Calculated properties

scheelite-type scandium orthovanadate, T/K = 600; r2SCAN; lattice component of thermal conductivity (κl) 3.3 W/(m·K); lattice thermal conductivity κl in the absence of isotopic disorder 3.3 W/(m·K); κph with boundary scattering for 100 nm grains 3.1 W/(m·K); thermal diffusivity due to phonons 0.91 mm²/s; volumetric heat capacity at constant volume 3.62 MJ/(m³ K); anharmonic phonon linewidth as a percentage of phonon frequency (weighted by heat capacity) 5.3
wurtzite-stannite Ag2ZnSiS4, T/K = 300; r2SCAN; lattice component of thermal conductivity (κl) 0.99 W/(m·K); lattice thermal conductivity κl in the absence of isotopic disorder 1.0 W/(m·K); κph with boundary scattering for 100 nm grains 0.72 W/(m·K); thermal diffusivity due to phonons 0.56 mm²/s; volumetric heat capacity at constant volume 1.77 MJ/(m³ K); anharmonic phonon linewidth as a percentage of phonon frequency (weighted by heat capacity) 4.2
Zr2Te (Pnma, no. 62), T/K = 300; r2SCAN (remark: metallic, and in good metals electrons carry most of the heat; the lattice part leaves out scattering by electrons, so may be too high); lattice component of thermal conductivity (κl) 4.2 W/(m·K); lattice thermal conductivity κl in the absence of isotopic disorder 4.3 W/(m·K); κph with boundary scattering for 100 nm grains 2.8 W/(m·K); thermal diffusivity due to phonons 2.4 mm²/s; volumetric heat capacity at constant volume 1.72 MJ/(m³ K); anharmonic phonon linewidth as a percentage of phonon frequency (weighted by heat capacity) 0.56
GeIrSe (P21, no. 4), T/K = 300; r2SCAN; lattice thermal conductivity κL in the a direction 17 W/(m·K); κL along b 18 W/(m·K); lattice thermal conductivity κl in the c direction 18 W/(m·K)